| Formula | Space group | Case | Functional | Remark | Result |
|---|---|---|---|---|---|
| BaSi7N10 | No. 7 | Si vacancy defect (VSi), Wyckoff position 2a at (0.42, 0.03, 0.34), chemical potentials most favourable to the defect | r²SCAN with HSE06 band edges | further charges may be stable | formation energy (charge -2, Fermi level at VBM) 12.01 eV; formation energy (charge -3, Fermi level at VBM) 14.39 eV; formation energy (charge -4, Fermi level at VBM) 17.83 eV |
| Sc4Co2Ni | No. 166 | - | r2SCAN meta-GGA | - | bulk resistivity times mean free path along the axis where the product is largest 16.5 ×10⁻¹⁶ Ω m² |
| AuF4 | No. 43 | at a temperature of 300 K | r2SCAN meta-GGA | - | lattice thermal conductivity κL 1.3 W/m·K; κL (isotopically pure) 1.3 W/m·K; phonon thermal conductivity for a grain size of 100 nm 1.1 W/m·K; lattice thermal diffusivity (D_lat) 0.51 mm²/s; CV per unit volume 2.51 MJ/(m³ K); anharmonic linewidth/frequency (heat-capacity-weighted, %) 5.3 |
| Cu3Ga3SiSe8 | P-4 | - | r2SCAN meta-GGA | - | volume per atom 22 Å³ per atom |
| Ba2Au4AlSi3 | P-4m2 | - | r2SCAN meta-GGA | metallic, and in good metals electrons carry most of the heat | Pugh's ratio B/G 1.95; P-wave velocity VP 3.88 km s⁻¹; speed of sound (transverse waves) 2.14 km s⁻¹; Debye-averaged speed of sound 2.39 km s⁻¹; Debye characteristic temperature 256 K; minimum phonon thermal conductivity 0.59 W/m·K |
| MgCd2Zn2O5 | No. 1 | - | DFT (PBEsol) | doubtful: it relaxed to a cell whose proportions differ from the given one's by over 8% | volume per atom 13 Å³ per atom |
| hexagonal magnesium boron nitride (10-10) with a cubic lead sulfide (111) overlayer | - | - | r²SCAN+rVV10 | - | work of separation 0.76 J/m²; shortest interfacial contact distance 2.38 Å; interface dipole barrier 0.01 eV |
| RbH2PO4·H2O | No. 14 | - | r2SCAN meta-GGA | - | elastic tensor component C46 0.7 GPa |